{"formula": "Ba₂InAsSe₅", "sg": "Cmc2₁", "xc": "r2SCAN+rVV10 shifted to the HSE06 gap", "computed optical absorption onset relative to Eg [eV]": 0.53, "energy at which direct absorption first reaches 10 per micrometre [eV]": 2.54, "α at 589 nm (direct transitions only) [per μm]": 0.28, "ideal solar cell efficiency for a 0.5 μm thick absorber with direct absorption only [%]": 13.6}
{"formula": "silver zirconium fluoride Ag₂ZrF₇", "sg": "C2/c", "xc": "r2SCAN shifted to the HSE06 gap", "computed optical absorption onset relative to Eg [eV]": 0.15, "energy at which direct absorption first reaches 10 per micrometre [eV]": 0.97}
{"formula": "Cs2CrVS4", "sg": "Fddd", "xc": "r2SCAN+rVV10 shifted to the HSE06 gap", "computed optical absorption onset relative to Eg [eV]": 0.15, "energy at which direct absorption first reaches 10 per micrometre [eV]": 1.95, "ideal solar cell efficiency for a 0.5 μm thick absorber with direct absorption only [%]": 27.3}
{"formula": "rubidium sodium gold arsenide RbNa₂Au₃As₂", "sg": "R3̄m", "xc": "r2SCAN shifted to the HSE06 gap with spin–orbit coupling", "computed optical absorption onset relative to Eg [eV]": 0.02, "energy at which direct absorption first reaches 10 per micrometre [eV]": 1.24, "α at 589 nm (direct transitions only) [per μm]": 47, "ideal solar cell efficiency for a 0.5 μm thick absorber with direct absorption only [%]": 6.5}
{"formula": "Tl₃SeF", "sg": "P2₁/m", "xc": "r2SCAN+rVV10 shifted to the HSE06 gap", "computed optical absorption onset relative to Eg [eV]": 1.01, "energy at which direct absorption first reaches 10 per micrometre [eV]": 1.84, "α at 589 nm (direct transitions only) [per μm]": 15, "ideal solar cell efficiency for a 0.5 μm thick absorber with direct absorption only [%]": 5.2}
{"formula": "potassium sodium lead arsenide KNaPb₂As₂", "sg": "P3m1", "xc": "r2SCAN shifted to the HSE06 gap with spin–orbit coupling", "computed optical absorption onset relative to Eg [eV]": 0.10, "energy at which direct absorption first reaches 10 per micrometre [eV]": 1.54, "α at 589 nm (direct transitions only) [per μm]": 27, "ideal solar cell efficiency for a 0.5 μm thick absorber with direct absorption only [%]": 6.6}
{"formula": "WMoTe2Se2", "sg": "P-3m1", "xc": "r2SCAN+rVV10 shifted to the HSE06 gap", "computed optical absorption onset relative to Eg [eV]": 0.54, "energy at which direct absorption first reaches 10 per micrometre [eV]": 1.70, "α at 589 nm (direct transitions only) [per μm]": 26, "ideal solar cell efficiency for a 0.5 μm thick absorber with direct absorption only [%]": 18.7}
{"formula": "KTl2UBr8", "sg": "P2/m", "xc": "r2SCAN+rVV10 shifted to the HSE06 gap", "computed optical absorption onset relative to Eg [eV]": 0.10, "energy at which direct absorption first reaches 10 per micrometre [eV]": 2.19, "α at 589 nm (direct transitions only) [per μm]": 9.1, "ideal solar cell efficiency for a 0.5 μm thick absorber with direct absorption only [%]": 28.3}